Simulation summary

Task: estimate the r2SCAN meta-GGA result for Ga₇Cs [R3̄m, #166].
Answer: ħω_max 31 meV

Task: estimate the r2SCAN meta-GGA result for Zn₃Pr [Pnma, #62].
Answer: ħω_max 25 meV

Q: What does r2SCAN meta-GGA give for Co₂HoSi₂ [I4/mmm, #139]?
A: The ħω_max is 52 meV.

Q: What does PBEsol + spin-orbit coupling give for Mg4RuIrGe2 [P-6m2]?
A: The ħω_max is 41 meV.